DFT results

Within r²SCAN, CdZn2Se3 (P3m1, no. 156) is found to have a unit cell volume (12 atoms) of 296.3 Å³.
C30H24Cl2CuN4O2 (P-1, no. 2) was studied in r²SCAN+rVV10, where its unit cell volume (Z = 1) equals 642.6 Å³.
CsTaTe3 (P63/mmc, no. 194) was studied in HSEsol, where its unit cell volume (Z = 2) equals 361.0 Å³ and its volume per atom equals 36.10 Å³.
CaSi4O4 (I41/amd, no. 141) was studied in BEEF-vdW, where its unit cell volume equals 788.5 Å³, its number of atoms in the cell equals 36 and its volume per atom equals 21.90 Å³.
Within GGA-PBE, HfZr2TaO8 (Amm2, no. 38) is found to have a unit cell volume (Z = 2) of 271.5 Å³.
Within PET-OMat-S (machine-learned potential), CoCu2Al2 (R3m, no. 160) is found to have a unit cell volume (hexagonal axes) of 195.6 Å³ and a number of atoms in the cell of 15.
Ni2GeSi (Pmm2, no. 25) was studied in GGA-PBE, where its unit cell volume (4 atoms) equals 50.25 Å³.
Within r²SCAN+rVV10, Cs3TlIn2Br6 (C2/m, no. 12) is found to have a unit cell volume (24 atoms) of 983.0 Å³.
HfZr2CN2 (P3m1) was studied in r²SCAN, where its unit cell volume (6 atoms) equals 73.30 Å³ and its volume per atom equals 12.22 Å³.
Within optB88-vdW, γ-CuTi-type TiAg is found to have a unit cell volume (4 atoms) of 68.93 Å³ and a volume per atom of 17.23 Å³.
Within r²SCAN, Ni3Rh3Zn (R-3, no. 148) is found to have a unit cell volume (hexagonal axes, Z = 6) of 523.3 Å³ and a volume per atom of 12.46 Å³.
Within GGA-PBEsol, Li2Sc6Sb3Se6 (P-31m, no. 162) is found to have a unit cell volume of 385.0 Å³, a number of formula units Z of 1 and a volume per atom of 22.65 Å³.
Within r²SCAN, MgRu2Sn2 (P4/mbm, no. 127) is found to have a unit cell volume of 178.2 Å³ and a number of atoms in the cell of 10.
Within GGA-PBEsol, MnCo5Ga4 (P4/mmm, no. 123) is found to have a unit cell volume of 114.0 Å³, a number of formula units Z of 1 and a volume per atom of 11.40 Å³.
YZrGe (I4/mmm, no. 139) was studied in MACE-MPA-0 (machine-learned potential), where its unit cell volume (12 atoms) equals 279.4 Å³.
Within MACE-MPA-0 (machine-learned potential), Ta5VCrGa (Pmm2, no. 25) is found to have a unit cell volume (Z = 1) of 131.1 Å³ and a volume per atom of 16.39 Å³.